Simulation summary

According to r²SCAN, Ag₃PS₄ (P4̄3n) (remark: has imaginary modes; without LO-TO splitting) has a top optical phonon of 526 cm⁻¹.

At the mBJ level, cubic perovskite TlMnF₃ (+2% [001] uniaxial strain) (remark: doubtful) shows a hole mass (harmonic mean over directions) of 4.934 m_e.

At the r²SCAN level, Ti4InN (C2/m) shows an energy of formation of -0.79 eV per atom.

According to a learned potential, on a structure that the potential relaxed and DFT didn't, NbWO₂F₄ (P4/m) has a volume by a learned potential, on a structure that it relaxed and DFT didn't of 14.95 Å³ per atom, a formation energy by a learned potential, on a structure that it relaxed and DFT didn't of -2.494 eV per atom and an energy above rivals by a learned potential, on a structure that it relaxed and DFT didn't of 247 meV per atom.